With r2SCAN+rVV10, harmonic, we obtain for InAl4N5 [Cmc21] a ratio of upper to lower edge energy of the lowest-energy phonon gap with the r2SCAN meta-GGA (taken as 1 if gapless) of 1.04, a phonon zero-point energy computed with the r2SCAN functional of 91.3 meV/atom and a r2SCAN vibrational entropy at 298 K of 123 J/(mol K).
Calculations on NiPd3 [Cmmm] (on the lattice of PtPd3) with PBEsol+DMFT yield an electronic specific-heat coefficient γ of 15.352 mJ/(mol K²).
Calculations on CoBiS [Pmn21] with PBEsol+DMFT yield an electronic specific-heat coefficient γ of 3.183 mJ/(mol K²).
With r2SCAN, we obtain for V4Mo3Al [P4/mmm] a distance to the convex hull of 42 meV/atom, a cohesive energy of 5.06 eV/atom, a total DOS at the Fermi energy of 0.55 per eV per atom, a bare electronic specific heat coefficient γ of 10.40 mJ/(mol K²) and a mass density of 7.52 g/cm³.